Calculated properties

According to r2SCAN, from the Fermi surface, tetragonal Cu₃Ga₅Al₃ intermetallic (I4mm) has an average unscreened plasma frequency of 6.91 eV. At the r2SCAN, from the Fermi surface level, Cu2Si2As3P (Pmn21) shows an average unscreened plasma frequency of 3.31 eV. At the r2SCAN+rVV10, from the Fermi surface level, BiAs (Fm-3m) shows an average unscreened plasma frequency of 1.04 eV.